Sb8Se3S9 (P-1), N on Se's site, site 2i at 0.27 0.3 0.29, in the growth that favours it most by r²SCAN+rVV10 with HSE06 band edges (remark: further charges may be stable) → midgap formation energy 2.23 eV
Y6CoSb2 (P-62m) by r²SCAN+rVV10 → slope of ln(magnetic moment) vs. ln(volume) 0.49, bulk modulus of elasticity 64.0 GPa
tetragonal Pd4Sb (I4/m) by r2SCAN meta-GGA → real part ε1 of the complex permittivity for 633 nm light -6.5, imaginary part of the dielectric constant at a wavelength of 633 nm 16
cubic Sc6Cu7Zn16 (Fm-3m) by r2SCAN meta-GGA (remark: metallic, and in good metals electrons carry most of the heat) → Pugh ratio (K/G) 1.82, longitudinal acoustic velocity 5.26 km/s, transverse sound velocity 2.96 km/s, mean acoustic wave velocity 3.29 km/s, ΘD 398 K, κL,min 1.0 W/(m K)
monoclinic Na4Mn3CrS8 (C2/m) by r2SCAN meta-GGA → net magnetization 0.06 Bohr magnetons per atom
tetragonal SrGa4 (101) on bcc W (110), coincidence cell 2 by r²SCAN+rVV10 → ideal work of separation 3.47 J m⁻², minimum interfacial distance 2.54 Å, work function of SrGa4 minus that of W -0.989 eV
rhombohedral NiIr3B3 (R-3) by r2SCAN meta-GGA → imaginary dielectric function ε2 (interband only) at 3 eV 15, imaginary dielectric function ε2 (interband only) at 5 eV 12
orthorhombic WCoNi (Imm2) by r2SCAN meta-GGA → B0 265 GPa
tetragonal SrNiOS (P4/nmm), at 300 K by r2SCAN meta-GGA → phonon frequency below which 50% of the heat is carried 68 cm^-1, phonon frequency below which 90% of the heat is carried 145 cm^-1
La3Ga (P21/m) by r2SCAN meta-GGA → Bader volume averaged over La sites 29.9 Å^3, Bader volume averaged over Ga sites 33.1 Å^3
cubic ytterbium dihydride by r2SCAN meta-GGA → abs(m_spin) on Yb (SOC) 0.15 μ_B
monoclinic BaSr2PtO6 (P2_1/c) by r2SCAN meta-GGA → magnitude of e²qQ/h at the Sr site 44.3 MHz, highest NQR transition frequency for Sr 6.76 MHz
rhombohedral Sb4Te2S (R-3m) by r²SCAN+rVV10 → PDOS(EF) of antimony 5s orbitals per eV per atom of Sb 0.001, PDOS(EF) of antimony 5p orbitals per eV per atom of Sb 0.009, PDOS(EF) of tellurium 5s orbitals per eV per atom of Te 0.002, PDOS(EF) of tellurium 5p orbitals per eV per atom of Te 0.006, PDOS(EF) of sulfur 3p orbitals per eV per atom of S 0.001
cubic PtAlGe (F-43m) by r2SCAN meta-GGA → shortest Pt–Al bond length 2.57 Å, shortest Pt–Ge bond length 2.57 Å
orthorhombic MgVO(AsO4) (P2_12_12_1), at 600 K by r2SCAN meta-GGA → median mean free path Λ of thermal energy carriers 1.3 nm, median group velocity vg of the heat carriers 2.0 km/s, median relaxation time of heat-carrying phonons 0.73 ps
trigonal Ba2YV2F11 (P3_2) by r²SCAN+U → conduction-band effective mass 0.73 mₑ